LiN<sub>2</sub> (space group I4/mmm, tetragonal) by PBE => cell volume (6 atoms) 63.72 Å³
HfCuPb (space group Pnma, orthorhombic) by r2SCAN => cell volume (12 atoms) 232.2 Å³